DFT results

Mg2Rh3P (P4_132, No. 213)
functional: DFT (r2SCAN)
volume of the unit cell (24 atoms): 357.1 Å³

CoSe (P4_2/mmc, No. 131)
functional: DFT (r2SCAN)
unit cell volume: 68.85 Å³
number of atoms in the cell: 4
volume per atom: 17.21 Å³

CuCr2S4 (P2/m, No. 10)
functional: PET-OMat-S (machine-learned potential)
volume of the unit cell: 116.2 Å³
number of atoms in the cell: 7

Fe2Pd3Ni (C2/m, No. 12)
functional: DFT (r2SCAN)
conventional cell volume (Z = 2): 162.1 Å³
volume per atom: 13.51 Å³

Zr5C4O (Immm)
functional: AM05
unit cell volume: 251.4 Å³
number of atoms in the cell: 20
volume per atom: 12.57 Å³

TiAl4 (I4/mmm, No. 139)
functional: SCAN
conventional cell volume (Z = 2): 161.3 Å³

Ba2HoGaSe5 (P-1)
functional: hybrid DFT (HSE06)
unit-cell volume (18 atoms): 534.1 Å³

WRh2Pt (Ama2, No. 40)
functional: DFT (r2SCAN)
unit cell volume: 231.0 Å³
number of atoms in the cell: 16

MgB3C2N (C2/c, No. 15)
functional: DFT (r2SCAN)
unit-cell volume: 273.0 Å³
number of formula units Z: 4

Ti2TaMoAl12 (P4/mmm, No. 123)
functional: EAM (force field)
remark: doubtful: it relaxed to a cell whose proportions differ from the given one's by over 8%
unit cell volume: 270.0 Å³
number of formula units Z: 1
volume per atom: 16.88 Å³

Ta2Nb2W5 (Immm, No. 71)
functional: r2SCAN+D3(BJ)-ATM
unit cell volume: 298.3 Å³
number of atoms in the cell: 18
volume per atom: 16.57 Å³

InCuO (C2/m, No. 12)
functional: DFT-PBE
cell volume (24 atoms): 423.5 Å³

Ge2Ga2Te5 (P-3m1)
functional: DFT (LDA)
volume of the unit cell: 233.8 Å³
number of formula units Z: 1

Zn2HgSeTe2 (P3m1, No. 156)
functional: DFT-PBEsol
volume of the conventional unit cell (6 atoms): 169.4 Å³

Ti2Sn (P-62m)
functional: DFT-PBEsol
conventional cell volume: 108.9 Å³
number of formula units Z: 2

PtTe2 (P-3m1)
functional: optB88-vdW
unit cell volume (3 atoms): 81.08 Å³

PtSn4 (Ccce, No. 68)
functional: DFT-PBE
cell volume: 494.7 Å³
number of atoms in the cell: 20
volume per atom: 24.74 Å³

LaYAgZn (F-43m, No. 216)
functional: DFT (r2SCAN)
unit cell volume (16 atoms): 406.3 Å³

CaTeF6 (C2/m, No. 12)
functional: DFT (r2SCAN)
volume of the conventional unit cell (16 atoms): 320.7 Å³

B2 CoAl (Pm-3m)
functional: DFT (LDA)
cell volume V: 21.81 Å³
number of atoms in the cell: 2

ZnO (I4/m, No. 87)
functional: mBEEF
conventional cell volume (Z = 8): 229.3 Å³

CaCu5-type SrCu5 (P6/mmm)
functional: DFT (r2SCAN)
unit-cell volume (6 atoms): 94.02 Å³
volume per atom: 15.67 Å³

Ti2TaGe6 (C222, No. 21)
functional: DFT (r2SCAN)
cell volume V: 284.8 Å³
number of formula units Z: 2

KH3Se2O6 (Pbcn, No. 60)
functional: RPBE
conventional cell volume: 839.5 Å³
number of formula units Z: 4
volume per atom: 17.49 Å³

MgRe2N4 (P2, No. 3)
functional: DFT (r2SCAN)
unit-cell volume: 153.6 Å³
number of formula units Z: 2
volume per atom: 10.97 Å³

MnReCl6 (C2, No. 5)
functional: r2SCAN+U
cell volume V: 414.9 Å³
number of atoms in the cell: 16
volume per atom: 25.93 Å³

Cd2SnSiP4 (I-4, No. 82)
functional: hybrid DFT (HSE06)
volume of the conventional unit cell: 372.8 Å³
number of atoms in the cell: 16

ScAlO3 (R3c, No. 161)
functional: DFT-PBEsol
volume of the unit cell (hexagonal axes, 30 atoms): 295.0 Å³

Ba2Pt2Al (Immm, No. 71)
functional: DFT (r2SCAN)
unit cell volume: 267.4 Å³
number of formula units Z: 2

NaSrLaBr6 (P3)
functional: PET-MAD-S 1.6 (machine-learned potential)
volume of the conventional unit cell: 263.4 Å³
number of atoms in the cell: 9

Ru2Co4NiPt (P2/m, No. 10)
functional: DFT-PBE
conventional cell volume: 99.36 Å³
number of formula units Z: 1

SnPb5C4Ge2 (P1, No. 1)
functional: DFT (LDA)
cell volume: 242.6 Å³
number of formula units Z: 1